First-principles data

With r²SCAN, we obtain for ZnNi9Mn2 (P4/mmm) a magnetic polarization J of 1.05 T and a spin polarization of the density of states at the Fermi level of -35 %.